Calculated properties

crystal  symmetry  case  method  result
RuSn2  I4/mcm  ε_biax = +2% in the (110) plane, all other strains zero  r²SCAN  softest optical mode frequency at q = 0 (negative if unstable) 69.26 cm⁻¹
Ti2CrNiIr2Al2  P-4m2  -  r²SCAN  mass per unit volume 9.75 g/cm³